DFT results

CoW<sub>3</sub> (Pm-3n, No. 223) by PBEsol (remark: another spin order may be lower) → total magnetic moment per formula unit 1.20 μB
Pb2FeTaO6 (P4/mmm) by r2SCAN (remark: not the ground state) → total magnetic moment per formula unit 4.77 μB
B<sub>12</sub>Np (Fm-3m, No. 225) by PBEsol (remark: doubtful) → total magnetic moment per formula unit 3.07 μB
C<sub>4</sub>Ta<sub>4</sub>Tc (I4/m, No. 87) by r2SCAN → total magnetic moment per formula unit 0.00 μB
AgCs<sub>3</sub>Pb<sub>9</sub> (P-62m, No. 189) by r2SCAN → total magnetic moment per formula unit 0.00 μB
CrF<sub>6</sub>LiPb (P-31c, No. 163) by r2SCAN (remark: another spin order may be lower) → total magnetic moment per formula unit 3.00 μB
MgSb<sub>2</sub>Sn<sub>2</sub> (Cmc2<sub>1</sub>, No. 36) by r2SCAN+rVV10 → total magnetic moment per formula unit 0.00 μB
AlCuF<sub>7</sub>Na<sub>2</sub> (Imma, No. 74) by r2SCAN → total magnetic moment per formula unit 0.00 μB
L21 Fe<sub>2</sub>GeMn by r2SCAN → total magnetic moment per formula unit 0.00 μB
MgO<sub>6</sub>PoRa<sub>2</sub> (Fm-3m, No. 225) by r2SCAN → total magnetic moment per formula unit 0.00 μB
HT-CuCN (R3m) by r2SCAN → total magnetic moment per formula unit 0.00 μB
As<sub>6</sub>CoOs<sub>2</sub> (P-1, No. 2) by r2SCAN → total magnetic moment per formula unit 0.00 μB
Fe<sub>3</sub>NdO<sub>9</sub>Sr<sub>2</sub> (P-3c1, No. 165) by r2SCAN+U (remark: 4f moments left out) → total magnetic moment per formula unit 0.00 μB
marshite (CuI) by r2SCAN → total magnetic moment per formula unit 0.00 μB
Rb3Sn2I9 (P3m1) by r2SCAN+rVV10 → total magnetic moment per formula unit 0.00 μB
Co<sub>9</sub>IrNi<sub>2</sub> (P-62m, No. 189) by SOGGA11 (remark: another spin order may be lower) → total magnetic moment per formula unit 16.73 μB
CuF<sub>6</sub>LiV (P312, No. 149) by PBEsol (remark: another spin order may be lower) → total magnetic moment per formula unit 1.00 μB
Pr2GaIrO6 (P21/c) by r2SCAN (remark: 4f moments left out) → total magnetic moment per formula unit 0.00 μB
RuRhCuSn (F-43m) by PBEsol → total magnetic moment per formula unit 0.00 μB
Ga<sub>5</sub>NiTaTi (P4/mmm, No. 123) by PBEsol (remark: another spin order may be lower) → total magnetic moment per formula unit 0.81 μB
CaHN (Pmmn, No. 59) by r2SCAN → total magnetic moment per formula unit 0.00 μB
FO<sub>6</sub>U<sub>3</sub> (C2/m, No. 12) by r2SCAN → total magnetic moment per formula unit 0.00 μB
NaO<sub>6</sub>Se<sub>2</sub>Y (Pna2<sub>1</sub>, No. 33) by r2SCAN+rVV10 → total magnetic moment per formula unit 0.00 μB
Ba2TaWO6 (Fm-3m) by r2SCAN+U → total magnetic moment per formula unit 0.00 μB
Al<sub>2</sub>FeIr<sub>2</sub>MnTi<sub>2</sub> (P-4m2, No. 115) by SCAN+rVV10 → total magnetic moment per formula unit 0.97 μB
CaH<sub>6</sub>Pt (F-43m, No. 216) by r2SCAN → total magnetic moment per formula unit 0.00 μB
Fe<sub>4</sub>HfZr (F-43m, No. 216) by PBEsol → total magnetic moment per formula unit 5.86 μB
Co<sub>2</sub>LiO<sub>4</sub> (C2/c, No. 15) by r2SCAN+U → total magnetic moment per formula unit 0.00 μB
Ni2GeO4 (Fd-3m) by r2SCAN+U → total magnetic moment per formula unit 0.00 μB
CsNaNb<sub>16</sub>O<sub>32</sub>Sr<sub>6</sub> (Pm, No. 6) by r2SCAN → total magnetic moment per formula unit 0.00 μB
Nb8AlCo3Mo4 (Pm-3m) by TPSS (remark: another spin order may be lower) → total magnetic moment per formula unit 2.81 μB
Ti2FeSi2 (C2/m) by optB88-vdW → total magnetic moment per formula unit 0.00 μB